Simulation summary

When ZrTiGe (space group P4/nmm) is calculated with LDA, the volume of the unit cell (6 atoms) is 102.9 Å³.

We ran MACE-MPA-0 (machine-learned potential) on W₃S₈O (space group Cmmm) and found that its volume of the unit cell (Z = 2) is 619.4 Å³ and its volume per atom is 25.81 Å³.

We ran r²SCAN on AlCu (space group P-6m2) and found that its volume of the unit cell (Z = 1) is 26.53 Å³ and its volume per atom is 13.27 Å³.

When Ra2ZrTiO6 (space group Fm-3m) is calculated with PET-MAD-S 1.6 (machine-learned potential), the volume of the unit cell is 577.2 Å³ and the number of formula units Z is 4.